DFT results

orthorhombic perovskite potassium niobate, Sn_Nb, 1 out of 8 by MS0 (remark: doubtful: the moment doesn't fit the electron count, so bands are partly filled on this k-mesh) -> net spin moment of the cell 0.556 μB, largest spin moment on one atom 0.040 μB
YCu4Ga (F-43m) by HSE06 -> calculated band gap 0.0 eV